## rhombohedral KBiSTe(11-20) surface (R3m, No. 160), 8.6 Å thin film
HSE12 results
surface ionization potential (IP): 5.0 eV

## LaCuIn2, film, in (001) orientation,, thickness: approx. 11 Å, indexing: ordered cell
r2SCAN results
electronic density of states near the Fermi level (within about 0.2 eV): 0.636 states/eV per atom

## monoclinic RbTi2Br9 (P2/c, No. 13)
r²SCAN+rVV10 with HSE06 band edges results
n-type doping limit below the CBM: 0.32 eV

## monoclinic (NH4)2S2O8 (P2_1/c, No. 14)
r²SCAN+rVV10 results
vibrational free energy F_vib at T = 50 K: 190 meV/atom
vibrational free energy F_vib at T = 100 K: 189 meV/atom
vibrational free energy F_vib at T = 200 K: 181 meV/atom
vibrational free energy F_vib at T = 298 K: 169 meV/atom
vibrational free energy F_vib at T = 600 K: 108 meV/atom
vibrational free energy F_vib at T = 1000 K: -14 meV/atom

## orthorhombic BaYGaTe4 (Pnma, No. 62)
r2SCAN results
theoretical direct band gap: 1.18 eV

## higher manganese silicide Mn4Si7, +0.8% axial strain in the [001] direction
TM results
remark: doubtful: the cell isn't fully relaxed
hole effective mass (harmonic mean over directions): 2.018 mₑ
strain energy: 0.803 meV/atom
uniaxial normal stress (compression negative): 2.865 GPa

## monoclinic Na2CrF8 (C2/m, No. 12)
r2SCAN results
mh* along b: 10 mₑ

## NbVMo (I4mm)
r2SCAN results
V quadrupolar coupling magnitude: 0.577 MHz
maximum vanadium nuclear quadrupole resonance (NQR) frequency: 0.124 MHz
electric field gradient Vzz at Mo: 0.88 ×10²¹ V/m²
(Vxx − Vyy)/Vzz at the Mo site: 0.00
Mo quadrupolar coupling magnitude: 0.470 MHz
maximum molybdenum nuclear quadrupole resonance (NQR) frequency: 0.141 MHz

## Ba5Se4S (Immm), Fe on Ba's site, site 4i at 0 0 0.4
r²SCAN+rVV10 with HSE06 band edges results
zero-phonon line for electron capture in charge state +1: 1.94 eV
Franck-Condon shift dFC for capture of an electron by a center of charge +1: 1.07 eV
emission peak energy for radiative electron capture in charge state +1: 0.87 eV
emission FWHM at 300 K for electron capture in charge state +1: 0.56 eV

## elpasolite Cs2NaBiF6
r2SCAN results
electric field gradient Vzz at Cs: 0.00 ×10²¹ V/m²
electric field gradient Vzz at Na: 0.00 ×10²¹ V/m²
electric field gradient Vzz at Bi: 0.00 ×10²¹ V/m²
electric field gradient Vzz at F: 4.56 ×10²¹ V/m²
(Vxx − Vyy)/Vzz at the F site: 0.00

## monoclinic Sr3Zn4In2 (C2/m, No. 12)
r2SCAN results
remark: metallic, and in good metals electrons carry most of the heat
Pugh ratio (K/G): 1.78
vl: 3.60 km s⁻¹
transverse speed of sound: 2.04 km s⁻¹
average sound velocity: 2.27 km s⁻¹
ΘD: 227 K
κL,min: 0.48 W/m·K

## cubic Mn2Al3 (P4_132, No. 213)
r2SCAN results
zero-point volume expansion: 0.93 % of volume
equilibrium volume at 300 K: 14.23 Å³ per atom
ρ(300 K): 4.45 g cm⁻³
bulk modulus without zero-point or thermal effects: 84 GPa
volumetric elastic modulus at 0 K: 81 GPa
volumetric elastic modulus at 300 K: 78 GPa

## Al0.9375Ga0.0625P0.0625Sb0.9375/MgS0.4375Se0.0625Te0.5, coherently strained to (110)-oriented AlSb
HSE06 + SOC results
remark: this method failed a lab check: barrier for electrons
conduction band offset Ec(MgS0.4375Se0.0625Te0.5) − Ec(Al0.9375Ga0.0625P0.0625Sb0.9375): -0.249 eV

## HfNb4N (I4/mmm)
r2SCAN results
shear modulus G: 53 GPa
Young's modulus: 145 GPa

## hexagonal K2Se2 (P-62m, No. 189)
r²SCAN+rVV10 results
formation energy: -1.1 eV/atom

## rhombohedral SnGe7Te8(11-20) surface (R3m, No. 160), Ge4Te4 termination above SnGe3Te4, from the bulk band edges
r²SCAN+rVV10 results
surface ionization potential (IP): 4.5 eV

## rhombohedral Na4Ce3NpS8 (R-3m, No. 166)
r²SCAN shifted to the HSE06 gap results
theoretical absorption onset energy minus bandgap: 0.10 eV
absorption threshold for vertical transitions at α = 10 μm⁻¹: 2.78 eV
direct absorption coefficient at 589 nm: 2.1 per μm
theoretical maximum power conversion efficiency of a 0.5 μm thick solar cell from direct absorption: 19.9 %

## orthorhombic BaPr2NiO5 (Immm, No. 71)
r²SCAN+U results
Ni quadrupolar coupling magnitude: 46.1 MHz
maximum nickel nuclear quadrupole resonance (NQR) frequency: 23.1 MHz

## monoclinic Y5PSe5 (C2/m, No. 12)
r²SCAN+rVV10 results
wavelength of the reflectance dip: 650 nm
reflectivity at the dip: 8 %

## ZnSe (R3m), +1% biaxial strain in the (0001) plane
r2SCAN results
lowest optical-branch frequency at the BZ center (negative for an imaginary mode): 44.71 1/cm

## monoclinic Ca4Zn2SbAsBi2 (Cm, No. 8)
PBEsol results
lowest optical-branch frequency at the BZ center (negative for an imaginary mode): 44.94 1/cm

## tetragonal Fr2TaAt6 (I4/mmm, No. 139)
HSE06 results
largest magnitude of the magnetisation integrated over one Ta-centred atomic sphere: 0.73 Bohr magnetons

## anti-ThCr2Si2-type La2BiO2, Nb on the La site, Nb doping level: 10%
HSE12s results
electronic density of states near the Fermi level (within about 0.4 eV): 0.245 states/eV per atom

## monoclinic YBiSe3 (P2_1/m, No. 11)
r²SCAN + SOC results
remark: The undoped crystal's own electrons and holes change the coefficient by 10 μV/K or more up to 10¹⁸ per cm³ at 900 K, and the second set's often at heavier doping and lower temperature too. Those values hang on the gap, and on giving electrons and holes the same relaxation time. r2SCAN usually makes a gap too narrow. HSE06 gives these bands a gap of 1.04 eV
undoped electrical conductivity over relaxation time along the best-conducting direction at 600 K: 0.0019 ×10¹⁸ per Ω m s
undoped electrical conductivity over relaxation time along the best-conducting direction at 900 K: 0.044 ×10¹⁸ per Ω m s
second-largest principal value of intrinsic σ/τ at 600 K: 0.0015 ×10¹⁸ per Ω m s
second-largest principal value of intrinsic σ/τ at 900 K: 0.043 ×10¹⁸ per Ω m s
undoped conductivity-to-relaxation-time ratio in the third most conductive principal direction at 600 K: 0.00048 ×10¹⁸ per Ω m s
undoped conductivity-to-relaxation-time ratio in the third most conductive principal direction at 900 K: 0.014 ×10¹⁸ per Ω m s